DFT results

Formula & Space group & System & Theory & Remark & Result \\
\hline
orthorhombic Lu$_{3}$B$_{5}$O$_{12}$ & Pmna & V$_{\mathrm{B}}$, 8i site at (0.2, 0.47, 0.85) & HSE06 hybrid DFT & further charges may be stable & (3+/1+) transition level above the valence band 0.25 eV; (3+/1+) transition level below the conduction band 6.92 eV; (1+/1−) transition level above the valence band 1.63 eV; (1+/1−) transition level below the conduction band 5.54 eV; (1−/2−) double acceptor level above the valence band 1.97 eV; (1−/2−) double acceptor level below the conduction band 5.20 eV \\
CuAuGa2O4 & P-6m2 & Cr on Cu's site & r²SCAN with HSE06 band edges & - & (1+/0) donor level above the valence band 0.78 eV; donor ionization energy (1+/0) 0.71 eV \\
tetragonal ZnSiSb$_{2}$ & I$\bar{4}$2d & Si$_{\mathrm{i}}$ & HSE06 hybrid DFT & further charges may be stable & (2+/0) transition level above the valence band 0.50 eV; (2+/0) transition level below the conduction band 0.68 eV; acceptor ionization energy (0/1−) 0.85 eV; (0/1−) acceptor level below the conduction band 0.32 eV; (1−/2−) double acceptor level above the valence band 0.88 eV; (1−/2−) double acceptor level below the conduction band 0.29 eV \\
corundum-type Mg4Ta2O9 & P-3c1 & interstitial O & HSE06 hybrid DFT & - & (4+/2+) transition level above the valence band 0.26 eV; (4+/2+) transition level below the conduction band 5.78 eV; (2+/1+) double donor level above the valence band 0.75 eV; (2+/1+) double donor level below the conduction band 5.29 eV; (1+/0) donor level above the valence band 0.94 eV; donor ionization energy (1+/0) 5.10 eV \\
cubic antiperovskite Ca3GeO & Pm-3m & N on Ge's site & r²SCAN with HSE06 band edges & - & (1+/0) donor level above the valence band 0.30 eV; donor ionization energy (1+/0) 0.18 eV \\
rhombohedral La$_{2}$MgNiO$_{6}$ & R$\bar{3}$ & Li$_{\mathrm{Mg}}$ & HSE06 hybrid DFT & - & (1+/1−) transition level above the valence band 0.47 eV; (1+/1−) transition level below the conduction band 2.21 eV \\
tetragonal ordered Cd$_{0.25}$Zn$_{0.75}$Se & P$\bar{4}$m2 & V$_{\mathrm{Cd}}$ & r²SCAN+rVV10 with HSE06 band edges & - & (1−/2−) double acceptor level above the valence band 0.91 eV; (1−/2−) double acceptor level below the conduction band 1.20 eV \\
rhombohedral ordered MgBr$_{0.5}$Cl$_{1.5}$ & R$\bar{3}$m & Se$_{\mathrm{Br}}$ & r²SCAN+rVV10 with HSE06 band edges & further charges may be stable & (3+/1+) transition level above the valence band 0.36 eV; (3+/1+) transition level below the conduction band 6.16 eV; (1+/0) donor level above the valence band 1.30 eV; donor ionization energy (1+/0) 5.22 eV; acceptor ionization energy (0/1−) 2.63 eV; (0/1−) acceptor level below the conduction band 3.89 eV \\
rhombohedral ScInSe2 & R3m & praseodymium substituting for indium & r²SCAN+rVV10 with HSE06 band edges & further charges may be stable; 4f levels left out & (2+/0) transition level above the valence band 0.02 eV; (2+/0) transition level below the conduction band 0.38 eV \\
AlF3 & Cmcm & Ho on Al's site, site 8d at 0.25 0.25 0 & r²SCAN with HSE06 band edges & 4f levels left out & (1+/0) donor level above the valence band 2.07 eV; donor ionization energy (1+/0) 8.18 eV; (0/2−) transition level above the valence band 10.25 eV \\
triclinic ordered Hf$_{0.875}$Zr$_{0.125}$O$_{2}$ & P1 & Nb$_{\mathrm{Zr}}$ & r²SCAN with HSE06 band edges & - & acceptor ionization energy (0/1−) 4.19 eV \\
α-quartz SiO2 & P3221 & C on O's site next to P on Si's site & HSE06 hybrid DFT & the host may rearrange around C_O–P_Si(+3); C_O–P_Si(+3) may not be converged & (3+/1+) transition level above the valence band 0.96 eV \\
orthorhombic Ca$_{4}$MgSi$_{2}$N$_{6}$ & Fddd & C$_{\mathrm{N}}$, crystallographic site 16f, atomic coordinates (0.12, 0.49, 0.12) & r²SCAN with HSE06 band edges & further charges may be stable & acceptor ionization energy (0/1−) 1.30 eV; (0/1−) acceptor level below the conduction band 2.35 eV \\
hafnon (HfSiO$_{4}$) & - & V$_{\mathrm{O}}$-N$_{\mathrm{O}}$ associate & PBE0 & - & (3+/2+) triple donor level above the valence band 1.31 eV; (2+/1+) double donor level above the valence band 2.31 eV; (1+/1−) transition level above the valence band 4.15 eV; (1−/3−) transition level above the valence band 7.14 eV \\
Zr5Ti7O24 & Pc & Ti on Zr's site, site 2a at 0 0.08 0 & HSE06 hybrid DFT & - & (2+/0) transition level above the valence band 0.89 eV; (2+/0) transition level below the conduction band 3.95 eV \\
rutile ZnF2 & P42/mnm & S on F's site & HSE06 hybrid DFT & further charges may be stable & (3+/0) transition level above the valence band 1.86 eV; (3+/0) transition level below the conduction band 4.30 eV; acceptor ionization energy (0/1−) 3.58 eV; (0/1−) acceptor level below the conduction band 2.57 eV \\